Simulation summary

Crystal & Space group & Theory & Incompressibility [GPa] \\
\hline
Li$_2$Cu$_2$TeO$_6$ & C2/m & r2SCAN & 78 \\
ZrNb$_2$WO$_{10}$ & P1 & r2SCAN & 120 \\
WNi3Zn2 & P4/mmm & PET-OMat-S (machine-learned potential) & 173 \\
LuRhSn & P-62m & r2SCAN & 123 \\